La₄LuZr₃Bi₂Sb₂ (space group C2) | r²SCAN | ⟨d⟩ from the Lu site to its 8 NNs: 3.169 Å